| Formula | Symmetry | Case | Theory | Remark | Thermopower S with 1e+18 carriers/cm³ at 900 K [μV K⁻¹] | Thermopower S with 1e+19 carriers/cm³ at 900 K [μV K⁻¹] | Thermopower S with 1e+20 carriers/cm³ at 900 K [μV K⁻¹] | Thermopower S with 1e+21 carriers/cm³ at 900 K [μV K⁻¹] |
|---|---|---|---|---|---|---|---|---|
| Zr(SO4)2 | Pnma | electrons | HSE06 + SOC | - | -767 | -568 | -370 | -174 |
| tetragonal hafnium dihydride | - | holes in the valence band | r²SCAN + SOC | The undoped crystal's own electrons and holes change the coefficient by 10 μV/K or more up to 10²¹ per cm³ at 300 K, up to 10²¹ at 600 K and up to 10²¹ at 900 K, and the second set's often at heavier doping and lower temperature too. Those values, of which some even have their sign reversed, hang on the overlap, and on giving electrons and holes the same relaxation time. r2SCAN can close a real gap. HSE06 gives these bands no gap | -17 | -17 | -17 | -13 |